monoclinic strontium calcium platinum oxide (Sr₂CaPtO₆) in P2₁/c; r2SCAN meta-GGA; vibrational Helmholtz energy A_vib at 50 K 56 meV per atom; vibrational Helmholtz energy A_vib at 100 K 54 meV per atom; vibrational Helmholtz energy A_vib at 200 K 42 meV per atom; vibrational Helmholtz energy A_vib at 298 K 21 meV per atom; vibrational Helmholtz energy A_vib at 600 K -79 meV per atom; vibrational Helmholtz energy A_vib at 1000 K -268 meV per atom
Mg2TeSe in R3m; r2SCAN+rVV10; vibrational Helmholtz energy A_vib at 50 K 32 meV per atom; vibrational Helmholtz energy A_vib at 100 K 27 meV per atom; vibrational Helmholtz energy A_vib at 200 K 6 meV per atom; vibrational Helmholtz energy A_vib at 298 K -26 meV per atom; vibrational Helmholtz energy A_vib at 600 K -164 meV per atom; vibrational Helmholtz energy A_vib at 1000 K -408 meV per atom